DFT results

| compound | symmetry | theory | result |
|---|---|---|---|
| Ca4Sb3 | I-43d | r2SCAN | cell volume (Z = 4) 850.1 Å³ |
| LiNiPtGe | Pmmm | r2SCAN | cell volume 50.24 Å³; number of formula units Z 1 |
| HfTa2NbC4 | R3m | PET-MAD-S 1.6 (machine-learned potential) | cell volume (hexagonal axes) 274.8 Å³; number of atoms in the cell 24 |
| PbSn$_2$Be$_2$Te$_5$ | I4mm | PET-OMat-S (machine-learned potential) | cell volume (Z = 2) 579.9 Å³ |